DFT results

At the DFT-PBEsol level, tetragonal TiGeTe [P4/nmm] shows a volume of the unit cell (6 atoms) of 112.6 Å³ and a volume per atom of 18.77 Å³.